[r2SCAN+rVV10] ordered Cs₀.₂Li₀.₈Cl [Cmc2₁]: calculated minimum vertical gap between the valence and conduction bands = 5.57 eV
[r2SCAN+D4] C₃H₄O₂Se [P1]: calculated minimum vertical gap between the valence and conduction bands = 3.19 eV
[HSE06 hybrid DFT] LiScF₄ [I4₁/a]: calculated minimum vertical gap between the valence and conduction bands = 8.88 eV
[r2SCAN0] K₃AcBr₆ [R3̄]: calculated minimum vertical gap between the valence and conduction bands = 6.95 eV, ρ_calc = 3.15 g cm⁻³, signed distance to the hull of all other phases (positive above) = 49 meV atom⁻¹
[HSE06 hybrid DFT] elpasolite K₂NaFeF₆: calculated minimum vertical gap between the valence and conduction bands = 5.36 eV
[r2SCAN+rVV10] Sb2SiS3F4 [R3]: calculated minimum vertical gap between the valence and conduction bands = 1.81 eV
[r2SCANh] Ba2CaPoO6 [Fm-3m]: calculated minimum vertical gap between the valence and conduction bands = 3.29 eV, calculated electronic band gap Eg with SOC included = 3.33 eV, ρ_calc = 6.56 g cm⁻³, signed distance to the hull of all other phases (positive above) = 5 meV atom⁻¹
[r2SCAN meta-GGA] Li₃AsF₆ [P1̄]: calculated minimum vertical gap between the valence and conduction bands = 5.66 eV
[r2SCAN meta-GGA] B₆P [R3̄m]: calculated minimum vertical gap between the valence and conduction bands = 2.74 eV
[HSE06+D3] Au₂S [Pn3̄m]: calculated minimum vertical gap between the valence and conduction bands = 2.76 eV, ρ_calc = 9.86 g cm⁻³; vs measured: density = 11 g/cm³ (cubic, 298 K)
[HSE06 hybrid DFT] RbTaF₆ [Fm3̄m]: calculated minimum vertical gap between the valence and conduction bands = 8.81 eV
[HSE06 hybrid DFT] Li3N [Fm-3m]: calculated minimum vertical gap between the valence and conduction bands = 5.70 eV
[r2SCAN meta-GGA] MgHBr [R3̄m]: calculated minimum vertical gap between the valence and conduction bands = 4.74 eV
[HSE06 hybrid DFT] PbS [P4/nmm]: calculated minimum vertical gap between the valence and conduction bands = 1.37 eV; vs measured: PbS (rocksalt, Fm-3m): smallest direct gap = 0.41 eV (300 K, direct)
[r2SCAN+rVV10] CsPd2AuS4 [C2/m]: calculated minimum vertical gap between the valence and conduction bands = 1.10 eV
[HSE06 hybrid DFT] YCuTe₂ [P3m1]: calculated minimum vertical gap between the valence and conduction bands = 2.19 eV, ρ_calc = 5.93 g cm⁻³, signed distance to the hull of all other phases (positive above) = 19 meV atom⁻¹
[r2SCAN meta-GGA] TlHfF₇ [P4₂nm]: calculated minimum vertical gap between the valence and conduction bands = 4.15 eV
[HSE06 hybrid DFT] LuAgS₂ [Pnma]: calculated minimum vertical gap between the valence and conduction bands = 3.06 eV
[r2SCAN+rVV10] LiCd₂InTe₄ [I4̄2m]: calculated minimum vertical gap between the valence and conduction bands = 1.62 eV
[HSE06 hybrid DFT] chalcopyrite BeSiAs2 [I-42d]: calculated minimum vertical gap between the valence and conduction bands = 1.65 eV, ρ_calc = 4.11 g cm⁻³, signed distance to the hull of all other phases (positive above) = -111 meV atom⁻¹
[r2SCANh] ZnBe2MoN4 [I-42m]: calculated minimum vertical gap between the valence and conduction bands = 3.46 eV, ρ_calc = 4.97 g cm⁻³
[HSE06 hybrid DFT] La2AgInSe3S2 [Cmc21]: calculated minimum vertical gap between the valence and conduction bands = 0.99 eV
[HSE06+D3] RbBiTh₂S₆ [C2/m]: calculated minimum vertical gap between the valence and conduction bands = 3.12 eV, ρ_calc = 5.14 g cm⁻³, signed distance to the hull of all other phases (positive above) = 172 meV atom⁻¹
[r2SCAN meta-GGA] AlSnAsO₆ [P312]: calculated minimum vertical gap between the valence and conduction bands = 2.46 eV